{"compound": "LaHoPdSe3", "space_group": "#11", "method": "DFT (r2SCAN)", "electron effective mass m* along a direction tilted 7° from the reciprocal axis a* [mₑ]": 0.27, "effective mass of electrons along the crystallographic b axis [mₑ]": 0.34, "effective electron mass at 7° to the c direction [mₑ]": 2.9}
{"compound": "KPrMo2O8", "space_group": "#82", "method": "DFT (r2SCAN)", "remark": "4f moments left out", "magnetic moment per atom [Bohr magnetons per atom]": 0.00}
{"compound": "HoRh3B2", "space_group": "#191", "method": "DFT (r2SCAN)", "elastic constant C11 [GPa]": 406, "elastic constant C12 [GPa]": 118, "elastic constant C13 [GPa]": 172, "elastic constant C33 [GPa]": 325, "elastic constant C44 [GPa]": 109}
{"compound": "TiNi2Pt9", "space_group": "#123", "method": "r2SCAN+SOC", "mL(Ti) with spins along the c direction [Bohr magnetons]": 0.005, "mL(Ni) with spins along the c direction [Bohr magnetons]": 0.024, "orbital magnetic moment of titanium with spins along the a axis [Bohr magnetons]": 0.005, "orbital magnetic moment of nickel with spins along the a axis [Bohr magnetons]": 0.032}
{"compound": "Sr2Au3Ga4Si", "space_group": "#115", "method": "DFT (r2SCAN)", "theoretical band gap [eV]": 0.00}
{"compound": "K3Ce2PrS6", "space_group": "#12", "method": "r2SCAN+rVV10", "NN Ce–S separation [Å]": 2.87, "NN Pr–S separation [Å]": 2.88, "NN K–S separation [Å]": 3.21}
{"compound": "TaPt", "space_group": "P4/nmm", "system": "+1.5% biaxial strain in the (100) plane", "method": "EAM (force field)", "softest optical mode frequency at q = 0 (negative if unstable) [1/cm]": 85.72}
{"compound": "V3Cr2Al2", "space_group": "#166", "system": "neutral chromium vacancy, 28-atom supercell", "method": "PBEsol+DMFT", "maximum dynamically screened moment of a d shell in the paramagnetic state [Bohr magnetons]": 0.732, "maximum instantaneous local moment of a d shell [Bohr magnetons]": 2.181}
{"compound": "Cs5PmO4", "space_group": "Pmmn", "method": "r2SCAN+rVV10", "remark": "4f levels left out", "distance to the convex hull [meV/atom]": 42, "ρ [g cm⁻³]": 5.04}
{"compound": "Ac2TeS2", "space_group": "#164", "system": "start: r²SCAN", "method": "GW (G0W0 from r2SCAN)", "theoretical band gap [eV]": 3.58}
{"compound": "rhombohedral Al4C3", "space_group": "R-3m", "system": "Pr on Al's site, site 6c at 0 0 0.29, in the growth that favours it most", "method": "r2SCAN with HSE06 band edges", "E_form (EF at midgap) [eV]": 3.00}
{"compound": "AgRhS2", "space_group": "R-3m", "method": "DFT (r2SCAN)", "elastic constant C11 [GPa]": 139, "elastic constant C12 [GPa]": 56.0, "elastic constant C13 [GPa]": 70.9, "elastic constant C33 [GPa]": 253, "elastic constant C44 [GPa]": 8.6, "elastic constant C14 [GPa]": -0.7}